Simulation summary

Within r2SCAN, Ho4Ni2InGe4 (No. 12) is found to have a ΔE_f of -0.87 eV atom⁻¹.
K3BS3 (No. 14) was studied in HSE06, where its optical dielectric constant equals 3.21, its refr. index equals 1.79, its double refraction equals 0.089, its normal-incidence reflectance below the band gap equals 0.080 and its high-frequency polarizability α_∞ equals 17.9 Å³ per formula unit.
NaAcS2 (No. 166) was studied in r²SCAN+rVV10, where its net spin moment equals 0.00 μB/atom.
Cs2Al2O(AsO4)2 (P-1) was studied in r2SCAN, where its ΔE_f equals -2.25 eV atom⁻¹.
The (001) surface plane of Ca5Au3 (No. 140) (Au-terminated, with 2 Ca beneath and, on the other side, terminated by 2 Ca, with CaAu2 beneath) was studied in r2SCAN, where its averaged surface energy E_surf equals 0.58 J m-2 and its mean tensile surface stress τ (in-plane average) equals -0.5 N/m.
Within HSE06, MgHg2Te3 (No. 36) is found to have a calculated smallest valence-to-conduction band gap at the same k-point of 1.089 eV.
Within r²SCAN+rVV10 shifted to the HSE06 gap, Rb2KNaCl4 (Imma) is found to have a long-wavelength refractive index of 1.56, an optical dielectric constant of 2.43, an index of refraction at 589 nm of 1.58, a long-wavelength birefringence of 0.001, a Δn(589 nm) of 0.002 and an Abbe value of 50.
NpMn2Si2 (No. 139) was studied in r2SCAN, where its Im ε_inter at ħω = 0.5 eV equals 47, its Im ε_inter at ħω = 0.75 eV equals 35, its Im ε_inter at ħω = 1 eV equals 29, its Im ε_inter at ħω = 1.25 eV equals 27, its Im ε_inter at ħω = 1.5 eV equals 24 and its Im ε_inter at ħω = 2 eV equals 20.
CsUO3F (P21/m) (at 300 K) was studied in r2SCAN, where its lattice contribution to the thermal conductivity equals 1.5 W/(m K), its isotopically pure lattice thermal conductivity equals 1.5 W/(m K), its κ_lat (grain size 100 nm) equals 1.3 W/(m K), its lattice thermal diffusivity equals 0.83 mm²/s, its isochoric heat capacity Cv equals 1.82 MJ/(m³ K) and its heat-capacity-weighted anharmonic phonon linewidth as a percentage of frequency equals 6.0.
Within HSE06, C at the B position complexed with a N vacancy defect in zinc-blende boron nitride (remark: C_B–v_N can rearrange into a lower defect; shallow levels aren't counted) is found to have a most positive stable charge state of 2 e.
Within r2SCAN, Ag2InSn2 (P-1) is found to have a DOS at the Fermi level (SOC included) of 0.30 per eV per atom.
Within r2SCAN, NiRu3Ga4 (Pmmm) is found to have a bulk modulus B of 211 GPa.